Calculated properties

Calculations on the (110) facet of ZrNi$_4$Ag [F$\bar{4}$3m] (ZrNi$_2$Ag-terminated, with 2 Ni beneath) with DFT (r2SCAN) yield a work function φ of 4.08 eV.

Calculations on a neutral Mn vacancy in La2MnZrS6 [P21/c] (Mn-rich) with DFT (r2SCAN) yield a formation energy E$_f$ of 3.17 eV.

With r²SCAN+U, we obtain for Ca$_4$CoO$_6$ [R$\bar{3}$c] a bulk modulus B of 124 GPa.

Calculations on 1L MoSSe (Se side down)/TaN(100) with r²SCAN+rVV10 yield an interlayer spacing at the contact of 2.79 angstrom, a contact work function of 3.12 eV and a vacuum level change (sheet-covered minus bare surface) of 1.69 eV.

Calculations on S on O's site in amorphous La2Si2O7 (mean over sites) with hybrid DFT (HSE06) (remark: this method missed its lab check; a learned potential made the glass) yield a vertical CTL (+2 → +1) vs. VBM of 5.10 eV, an unrelaxed charge transition level, energy below E$_{CBM}$, +2 → +1 in the +2 geometry of 0.79 eV, a vertical CTL (+1 → 0) vs. VBM of 3.23 eV, an unrelaxed charge transition level, energy below E$_{CBM}$, +1 → 0 in the +1 geometry of 2.59 eV, a vertical CTL (-1 → 0) vs. VBM of 4.04 eV and an unrelaxed charge transition level, energy below E$_{CBM}$, -1 → 0 in the -1 geometry of 1.80 eV.

With r²SCAN+rVV10 with HSE06 band edges, we obtain for Cr on Mg's site in MgZnTeSe [R3m] (in the growth that favours it most) a defect formation energy ΔH$_D$,q (q = +2, E$_F$ = E$_V$) of 1.25 eV, a defect formation energy ΔH$_D$,q (q = +1, E$_F$ = E$_V$) of 0.51 eV, a defect formation energy ΔH$_D$,q (q = 0, E$_F$ = E$_V$) of 0.78 eV and a defect formation energy ΔH$_D$,q (q = -1, E$_F$ = E$_V$) of 2.30 eV.

Calculations on chalcopyrite BeSiAs$_2$ with Meep, on r²SCAN with the gap of HSE06 yield a wire-grid polarisation extinction ratio for 193 nm light of 23.1 dB and a transmittance of the wire-grid polariser at a wavelength of 193 nm of 38 %.

Calculations on HfSnSe$_2$Te$_2$ [C2/m] with hybrid DFT (HSE06) yield a calculated E$_g$ of 0.00 eV.